Q: What does r²SCAN give for Co4Ni2Pd3 (space group C2/m)?
A: The mean Bader basin volume (Co) is 10.9 Å³, the mean Bader basin volume (Ni) is 11.0 Å³ and the mean Bader basin volume (Pd) is 15.0 Å³.

Q: What does r²SCAN give for NbNi4Zn3 (space group R-3m)?
A: The field gradient Vzz (Nb) is 2.50 ×10²¹ V/m², the field gradient's asymmetry (Nb) is 0.00, the quadrupole coupling size (Nb) is 19.4 MHz and the highest NQR line (Nb) is 3.23 MHz.

Task: estimate the PBEsol result for KGeAs (space group R3m).
Answer: calculated band gap 0.45 eV

Task: estimate the r²SCAN result for Ba2ZnGa (space group P21/m).
Answer: electrons per atom (filled shells, Ba 5p) 6.0, band centre from the Fermi level (filled shells, Ba 5p) -14.31 eV, electrons per atom (filled shells, Zn 3d) 10, band centre from the Fermi level (filled shells, Zn 3d) -7.38 eV, electrons per atom (filled shells, Ga 4s) 1.6 and band centre from the Fermi level (filled shells, Ga 4s) -5.96 eV

Q: What does r²SCAN give for La2ZrTaGe2 (space group Immm) (on the lattice of La2HfZrGe2) (remark: without LO-TO splitting)?
A: The highest zone-center phonon is 189 cm-1.

Q: What does r2SCAN+rVV10 give for BaPb2(CO3)2F2 (space group R-3m)?
A: The isochoric specific heat at 298 K is 0.329 J/(g K).

Q: What does HSE06+BSE give for CsNa2AsO4 (space group I-42m)?
A: The binding energy of the lowest direct exciton is 1.105 eV, the energy of the lowest bright exciton is 4.071 eV and the refractive index at 589 nm with excitons is 1.765.

Q: What does r²SCAN give for Ba2CaUO6 (space group C2/m)?
A: The volume is 16.4 Å³/atom.

Task: estimate the r2SCAN+rVV10 result for La3AgO (space group Cmcm).
Answer: elastic constant (C44) 17.0 GPa, elastic constant (C55) 24.5 GPa and elastic constant (C66) 14.0 GPa

Q: What does r2SCAN+rVV10 shifted to the HSE06 gap give for anti-Ruddlesden–Popper Ca4Bi2O?
A: The calculated onset above band gap is 0.32 eV, the onset of direct absorption at 10 per μm is 2.18 eV, the direct absorption at 589 nm is 6.7 per μm and the efficiency of an ideal solar cell 0.5 μm thick by direct absorption is 21.7 %.

Task: estimate the r²SCAN result for Y4AuSe3 (space group Cmmm).
Answer: mean Bader basin volume (Y) 16.0 Å³, mean Bader basin volume (Au) 36.4 Å³ and mean Bader basin volume (Se) 32.3 Å³

Q: What does r²SCAN give for Mg3BN3 (space group P4/mmm) (at 8 GPa)?
A: The change in volume is -5.476 %.

Q: What does r²SCAN give for CsEuW2O8 (space group C2/c)?
A: The sizes of spin moments (with spin-orbit coupling, Eu) is 5.94 μB.

Task: estimate the r²SCAN result for Ti7Al6 (space group R-3m).
Answer: mean Bader basin volume (Ti) 14.2 Å³ and mean Bader basin volume (Al) 19.1 Å³

Task: estimate the r²SCAN result for Sc6Ru5Pt (space group Cmmm).
Answer: elastic constant (C11) 236 GPa, elastic constant (C12) 130 GPa, elastic constant (C13) 94.1 GPa, elastic constant (C22) 238 GPa, elastic constant (C23) 94.9 GPa and elastic constant (C33) 272 GPa

Task: estimate the r²SCAN result for trirutile ZnTa2O6.
Answer: formation energy -2.79 eV/atom

Q: What does r²SCAN give for Y2ScCu (space group P4mm)?
A: The interband ε2 (0.5 eV) is 59, the interband ε2 (0.75 eV) is 44, the interband ε2 (1 eV) is 34, the interband ε2 (1.25 eV) is 27, the interband ε2 (1.5 eV) is 19 and the interband ε2 (2 eV) is 13.

Q: What does PBEsol give for Mg3Hf2TiIr3Ga3 (space group Imm2) (under biaxial strain of +1.2% in the (001) plane) (remark: without LO-TO splitting)?
A: The highest zone-center phonon is 355 cm-1.

Q: What does HSE06 give for the (10-11) surface plane of Ag2CuAl2 (space group R-3m) (4.9 Å thick film)?
A: The work function is 4.28 eV.

Task: estimate the PBEsol result for CoNiCu2 (space group R-3m).
Answer: calculated band gap 0.00 eV

Task: estimate the r2SCAN+rVV10 and r2SCAN result for Ag2CdSnSe2S2 (space group Fmm2) (remark: signs depend on the cell's orientation).
Answer: piezoelectric stress coefficient (e15) -0.29 C/m², piezoelectric stress coefficient (e24) 0.24 C/m², piezoelectric stress coefficient (e31) -0.26 C/m², piezoelectric stress coefficient (e32) 0.29 C/m² and piezoelectric stress coefficient (e33) 0.00 C/m²

Q: What does r2SCAN shifted to the HSE06 gap give for CaZrSiO5 (space group C2/c)?
A: The refractive index at 589 nm (nearly perpendicular to the bc plane) is 1.79, the refractive index at 589 nm (along b) is 1.82 and the refractive index at 589 nm (at 7° from c) is 1.86.

Task: estimate the SevenNet-l3i5 (machine-learned potential) result for MoMnIrSi (space group F-43m).
Answer: shear modulus (Hill average) 59.94 GPa, Young's modulus (Hill average) 164.9 GPa, elastic constant C11 258.3 GPa, elastic constant C12 201.3 GPa, elastic constant C44 98.07 GPa and Poisson's ratio (Hill average) 0.375

Task: estimate the r2SCAN+rVV10 result for Tl6Te3S (space group C2/m).
Answer: field gradient Vzz (S) -4.06 ×10²¹ V/m², field gradient's asymmetry (S) 0.88, quadrupole coupling size (S) 6.81 MHz and highest NQR line (S) 3.82 MHz

Task: estimate the r2SCAN+DMFT at 600 K with U = 3 eV and a fixed double counting, paramagnetic result for Ca2Pd2Ge (space group Fdd2) (u: 3.0, double counting: fixed, bands: r2scan, kelvin: 600).
Answer: paramagnet's gap by DMFT 0.0 eV, mass enhancement by DMFT 1.00, electronic heat capacity coefficient γ by DMFT, per formula unit 1.0 mJ/(mol K²), paramagnet's largest lasting local moment along one axis by DMFT 0.01 μB and largest instantaneous local moment along one axis by DMFT 0.56 μB

Q: What does r2SCAN with HSE06 band edges give for O vacancy in MgHf2O5 (space group Cmcm) (site 8f at 0 0.05 0.11) (remark: further charges may be stable)?
A: The emission width at 300 K (hole capture at charge +1) is 0.71 eV.

Q: What does r2SCAN+U and HSE06 give for MnVF5 (space group C2/c)?
A: The highest polar longitudinal frequency is 707 cm-1.

Task: estimate the HSE06 with r2SCAN's spin-orbit shift result for a PtSTe/ZrSeS van der Waals heterostructure (remark: unreliable, as it has next to no gap).
Answer: calculated lower sheet's gap 1.376 eV and calculated upper sheet's gap 1.230 eV

Task: estimate the r²SCAN result for Hf5MnRu4 (space group P4/mmm).
Answer: Curie temperature 45 K, mean field temperature 70 K, Curie Weiss temperature 70 K and magnon bandwidth 240 meV

Q: What does r2SCAN+U give for RbVF4 (space group Cmmm)?
A: The bulk over shear modulus is 4.40, the longitudinal sound speed is 4.49 km/s, the transverse sound speed is 1.88 km/s, the mean sound speed is 2.12 km/s, the Debye temperature is 249 K and the minimum lattice thermal conductivity is 0.71 W/(m K).

Task: estimate the r²SCAN result for monoclinic double perovskite Sr2HoSbO6.
Answer: vibrational free energy (50 K) 57 meV/atom, vibrational free energy (100 K) 55 meV/atom, vibrational free energy (200 K) 44 meV/atom, vibrational free energy (298 K) 24 meV/atom, vibrational free energy (600 K) -75 meV/atom and vibrational free energy (1000 K) -263 meV/atom

Task: estimate the r2SCAN+U result for ZnCoF4 (space group P21/c).
Answer: bulk modulus 116 GPa